Simulation summary

At the a learned potential, harmonic, on a structure that the potential relaxed and DFT didn't level, hexagonal ScPtSi in No. 189 shows an edge ratio ν$_{high}$/ν$_{low}$ of the lowest-lying vibrational band gap predicted by an ML potential (1 for a gapless spectrum) of 1.07, a zero-point vibrational energy (ZPVE) from a machine-learning interatomic potential of 40.6 meV atom⁻¹ and a vibrational entropy at 298 K from a machine-learning potential of 86.4 J/(mol K).

At the PET-OMAD-S (machine-learned potential) level, inverse perovskite Sc$_{3}$AlC shows a lowest optical-branch frequency at the BZ center (negative for an imaginary mode) of 183.0 cm⁻¹, a directionally averaged linear coefficient of thermal expansion (CTE) at room temperature of 7.779 10⁻⁶/K, a Grüneisen parameter at room temperature of 1.133, a C$_{p}$ at room temperature of 108.25 J/(mol K) and an entropy (298.15 K) of 118.55 J/(mol K).